DFT results

Task: estimate the r2SCAN+rVV10 result for the rubidium lithium lutetium sulfide RbLiLu2S4 (#166).
Answer: density 5.31 g/cm³, energy above competing phases 7 meV/atom and cohesive energy 5.10 eV/atom

Task: estimate the PBE result for cubic K2SiF6 (Fm-3m).
Answer: density 2.57 g/cm³, energy above competing phases -69 meV/atom and cohesive energy 4.62 eV/atom
Experiment gives it a density of 2.668 g/cm³ (hieratite, measured specific gravity).

Task: estimate the r²SCAN result for LiMg2AlF8 (P312).
Answer: density 3.24 g/cm³, energy above competing phases 19 meV/atom and cohesive energy 5.04 eV/atom

Task: estimate the r2SCAN+rVV10 result for I3P12Y (#2).
Answer: density 3.50 g/cm³ and cohesive energy 3.57 eV/atom

Q: What does r²SCAN give for the strontium manganese nitride SrMn2N2 (#164)?
A: The density is 5.41 g/cm³, the energy above competing phases is 55 meV/atom and the cohesive energy is 4.22 eV/atom.

Q: What does r²SCAN give for the potassium molybdenum rhenium oxide K5Mo3Re8O31 (#38)?
A: The density is 7.09 g/cm³, the energy above competing phases is 69 meV/atom and the cohesive energy is 5.52 eV/atom.

Task: estimate the r²SCAN result for the lithium cobalt carbide LiCo3C (#221).
Answer: density 6.11 g/cm³, cohesive energy 4.53 eV/atom and states at Fermi level 0.319 per eV per atom

Q: What does r²SCAN give for the hafnium iridium arsenide HfIrAs (#186)?
A: The density is 14.09 g/cm³, the energy above competing phases is 204 meV/atom, the cohesive energy is 6.25 eV/atom and the states at Fermi level is 0.14 per eV per atom.

Q: What does PBE give for the sodium lanthanum ruthenium hydride NaLaRuH6 (#216)?
A: The density is 4.57 g/cm³, the energy above competing phases is -139 meV/atom and the cohesive energy is 3.35 eV/atom.

Task: estimate the r2SCAN+U result for BaCrF4 (Cmc21).
Answer: density 4.80 g/cm³

Task: estimate the r²SCAN result for the platinum aluminum phosphide Pt2AlP (#31).
Answer: density 12.07 g/cm³ and states at Fermi level 0.253 per eV per atom

Task: estimate the r2SCAN+rVV10 result for BrCl2ScY (#12).
Answer: density 3.52 g/cm³, energy above competing phases 19 meV/atom and cohesive energy 4.53 eV/atom